First-principles data

TiMo3S4Te4 (space group P3m1)
functional: r2SCAN+D3(BJ)
atomic volume: 21.8 A^3/atom

Br2ClCu2K (space group Cmcm, no. 63)
functional: r2SCAN+rVV10
atomic volume: 25.0 A^3/atom

TbTe6Tl3Y2 (space group C2/m, no. 12)
functional: r2SCAN+rVV10
atomic volume: 34.1 A^3/atom

CoNb (space group Pnma, no. 62)
functional: r²SCAN
atomic volume: 13.9 A^3/atom

I8Mn3Na (space group R-3m, no. 166)
functional: r2SCAN+U+rVV10
atomic volume: 34.0 A^3/atom

CuIn6Sb2 (space group P-62m, no. 189), P-62m ordered phase, 42% dissimilar pairs
functional: PET-OMAD-S (machine-learned potential)
atomic volume: 25.2 A^3/atom

CSn2 (space group I-4m2, no. 119)
functional: r²SCAN
atomic volume: 21.9 A^3/atom

MnMo2TiV4 (space group Pmmn, no. 59)
functional: GGA-PBEsol
atomic volume: 13.6 A^3/atom